Simulation summary

Within DFT-r2SCAN, Sc$_6$CoAg$_2$ in Amm2, no. 38 is found to have a total magnetic moment per atom of 0.22 Bohr magnetons per atom.
Within r²SCAN+rVV10, cupric perrhenate in P$\bar{1}$, no. 2 is found to have an effective hole mass along a direction 12 degrees from the crystallographic b axis of 2.4 mₑ, a m* of holes at 24° from the a-axis of 13 mₑ and a hole effective mass at 19° from the c* axis of 23 mₑ.
HfMn$_3$Co$_3$Ru in R$\bar{3}$m, no. 166 was studied in DFT-r2SCAN, where its density equals 9.80 g/cm^3, its signed distance to the hull of all other phases (positive above) equals 158 meV per atom, its E$_{coh}$ equals 4.77 eV atom⁻¹ and its N(E$_F$) equals 0.65 per eV per atom.
Within r²SCAN+rVV10 with HSE06 band edges, a substitutional La impurity at the Ca site (La$_\text{Ca}$) in Ca$_2$MgAs$_2$ in Cmc2$_1$, no. 36 (lattice site 4a (0 0.2 0.34), growth environment most favourable for its incorporation) is found to have a formation energy E$_f$ of the defect with charge +1 for a Fermi level at the top of the valence band of -0.84 eV and a formation energy E$_f$ of the defect with charge 0 for a Fermi level at the top of the valence band of 1.03 eV.